Simulation summary

r2SCAN+rVV10 with HSE06 band edges predicts that an As vacancy in triclinic As2Se3 (space group P-1) (Wyckoff position 2i (0.06, 0.13, 0.16), at the chemical potential limit that most favours the defect) (remark: further charges may be stable; From another starting structure this defect rearranged the whole cell, so a lower form exists, its energies are upper limits, and its levels may be wrong) has a formation energy for E_F in the middle of the band gap of 0.80 eV.

r2SCAN+rVV10 with HSE06 band edges predicts that O on the Te site in altaite (PbTe) (Δμ at the growth limit of lowest defect ΔH_f) has a formation energy for E_F in the middle of the band gap of 0.98 eV.

r2SCAN+rVV10 with HSE06 band edges gives interstitial Sb in GaAlSb2 (space group P-4m2) (in the growth that favours it most) (remark: further charges may be stable) a formation energy for E_F in the middle of the band gap of 3.12 eV.

r2SCAN+rVV10 with HSE06 band edges predicts that Si on the B site in monoclinic BiSnBS4 (space group P2_1) (Δμ at the growth limit of lowest defect ΔH_f) has a formation energy for E_F in the middle of the band gap of 0.84 eV.

r2SCAN+rVV10 with HSE06 band edges predicts that Li on the Hg site in cubic ordered Hg0.25Cd0.75Se (space group P-43m) (Δμ at the growth limit of lowest defect ΔH_f) has a formation energy for E_F in the middle of the band gap of 0.41 eV.

r2SCAN with HSE06 band edges gives C on the O site in triclinic BaAl2(P2O7)2 (space group P-1) (Wyckoff position 2i (0.23, 0.64, 0.98), at the chemical potential limit that most favours the defect) a formation energy for E_F in the middle of the band gap of 5.26 eV.

r2SCAN+rVV10 with HSE06 band edges gives an interstitial H atom in NiAs-type MgTe (space group P6_3/mmc) (Δμ at the growth limit of lowest defect ΔH_f) a formation energy for E_F in the middle of the band gap of 1.92 eV.

r2SCAN+rVV10 with HSE06 band edges predicts that Ba on the Cs site in monoclinic cesium silver hafnium telluride CsAgHfTe3 (space group P2_1/m) (Δμ at the growth limit of lowest defect ΔH_f) has a formation energy for E_F in the middle of the band gap of 0.84 eV.